DFT results

* Ca2MnSnSe4 (space group P2/m): PBEsol+DMFT largest lasting moment of a d shell in the paramagnet 4.876 μB, largest instantaneous moment of a d shell 4.888 μB
* tetragonal Ag3AuIn8 (space group I4/m, No. 87): BEEF-vdW (remark: doubtful: it includes the strain energy of another functional's geometry) formation energy -0.02 eV/atom